Within r²SCAN, ScNi$_2$Al$_5$ (space group I4/mmm) is found to have a partial DOS of Sc 3d states at E$_F$ per eV and Sc atom of 0.64, a partial DOS of Ni 3d states at E$_F$ per eV and Ni atom of 0.43 and a partial DOS of Al 3p states at E$_F$ per eV and Al atom of 0.21.
Within r²SCAN, Pd$_2$Pt$_2$Sn (space group C2/m) is found to have a partial DOS of Pd 4d states at E$_F$ per eV and Pd atom of 0.39, a partial DOS of Pt 5d states at E$_F$ per eV and Pt atom of 0.61, a partial DOS of Sn 5s states at E$_F$ per eV and Sn atom of 0.076 and a partial DOS of Sn 5p states at E$_F$ per eV and Sn atom of 0.31.
Within r²SCAN+rVV10, Tl$_3$Mn$_2$Se$_4$ (space group C2/c) is found to have a partial DOS of Tl 6s states at E$_F$ per eV and Tl atom of 0.061, a partial DOS of Tl 6p states at E$_F$ per eV and Tl atom of 0.036, a partial DOS of Mn 3d states at E$_F$ per eV and Mn atom of 0.24 and a partial DOS of Se 4p states at E$_F$ per eV and Se atom of 0.33.
Within r²SCAN, LaNi$_2$Ir (space group R3m) is found to have a partial DOS of La 5d states at E$_F$ per eV and La atom of 0.48, a partial DOS of La 4f states at E$_F$ per eV and La atom of 0.043, a partial DOS of Ni 3d states at E$_F$ per eV and Ni atom of 0.55 and a partial DOS of Ir 5d states at E$_F$ per eV and Ir atom of 0.65.